Q: What does vdW-DF3-opt2 give for Ir1 Ti5 (P4/mmm)?
A: The unit cell volume is 96.37 Å³ and the number of atoms in the cell is 6.

Q: What does PET-MAD-S 1.6 (machine-learned potential) give for As1 H1 Rb2 Si1 (P2_1/m)?
A: The conventional cell volume is 277.7 Å³ and the number of formula units Z is 2.

Q: What does PBEsol give for Pt8 W1 (I4/mmm)?
A: The cell volume (Z = 2) is 270.5 Å³.

Q: What does r2SCAN give for LuHf2Ir3Sn3 (I-4m2)?
A: The unit-cell volume (Z = 2) is 390.1 Å³.

Q: What does optPBE-vdW give for Cu8 Si1 Sn1 (P4/m)?
A: The cell volume V is 132.9 Å³ and the number of atoms in the cell is 10.

Q: What does r2SCAN+rVV10 give for Ag1 Br1 Cl3 Tl2 (Amm2)?
A: The conventional cell volume (Z = 2) is 434.0 Å³ and the volume per atom is 31.00 Å³.

Task: estimate the MACE-MPA-0 (machine-learned potential) result for Pb7S2Se2Te3 (R-3m).
Answer: unit cell volume (hexagonal axes) 1323 Å³ and number of atoms in the cell 42

Q: What does PBEsol give for Al2B3As5 (R3m)?
A: The unit-cell volume (hexagonal axes) is 514.9 Å³ and the number of atoms in the cell is 30.

Q: What does r2SCAN give for Ru2 Tm1 (P6_3/mmc)?
A: The unit cell volume (12 atoms) is 205.7 Å³.

Task: estimate the PET-MAD-S 1.6 (machine-learned potential) result for Al1 Rh3 (Pmmn).
Answer: unit cell volume (Z = 2) 109.0 Å³

Task: estimate the LDA result for antiperovskite Ca3SnO (Pm-3m).
Answer: cell volume (5 atoms) 106.0 Å³ and volume per atom 21.21 Å³

Task: estimate the r2SCAN result for Ca4 Mg1 Se2 Te3 (Immm).
Answer: cell volume V (20 atoms) 574.4 Å³ and volume per atom 28.72 Å³